DFT results

AgAuTe2 (No. 12); r2SCAN+rVV10; nearest neighbours (Au–Te): 2.67 Å; nearest neighbours (Ag–Te): 2.78 Å
Zr2TaAu (Pmmm); DFT (r2SCAN); nearest neighbours (Zr–Ta): 2.96 Å; nearest neighbours (Zr–Au): 2.98 Å